SrHf4Se8 (R-3m, no. 166) / r²SCAN+rVV10 / DOS at the Fermi level: 0.32 per eV per atom
YHf5N6 (C2/m, no. 12) / r2SCAN meta-GGA / DOS at the Fermi level: 0.28 per eV per atom
YCoSn (P-62m) / r2SCAN meta-GGA / DOS at the Fermi level: 0.46 per eV per atom
Hf3CoTe (P21/m, no. 11) / r2SCAN meta-GGA / DOS at the Fermi level: 0.77 per eV per atom
Y6AsTe3S2 (C2/m, no. 12) / r²SCAN+rVV10 / DOS at the Fermi level: 0.31 per eV per atom
Y3Pd8Au (R3m) / r2SCAN meta-GGA / DOS at the Fermi level: 0.49 per eV per atom
Pt3Cu2Au (Fddd, no. 70) / r2SCAN meta-GGA / DOS at the Fermi level: 0.43 per eV per atom
Fe2Pt2Cu3 (C2/m, no. 12) / r2SCAN meta-GGA / DOS at the Fermi level: 0.47 per eV per atom
Ni5Cu2SiB2 (P4/mbm) / r2SCAN meta-GGA / DOS at the Fermi level: 0.41 per eV per atom
HfTa6Mo2 (C2/m, no. 12) / r2SCAN meta-GGA / DOS at the Fermi level: 0.94 per eV per atom
ordered ScMg2.5Zn0.5 (Amm2, no. 38) / r2SCAN meta-GGA / DOS at the Fermi level: 0.73 per eV per atom
LiPuZrS4 (Imma, no. 74) / r2SCAN meta-GGA / DOS at the Fermi level: 0.044 per eV per atom
Mg3PdPt (Cmcm, no. 63) / r2SCAN meta-GGA / DOS at the Fermi level: 0.31 per eV per atom
Sc4RuCu2Zn (R-3m) / r2SCAN meta-GGA / DOS at the Fermi level: 0.63 per eV per atom
HoReB4 (Pbam, no. 55) / r2SCAN meta-GGA / DOS at the Fermi level: 0.25 per eV per atom
ZrTa3Ru4 (Pmmm, no. 47) / r2SCAN meta-GGA / DOS at the Fermi level: 0.76 per eV per atom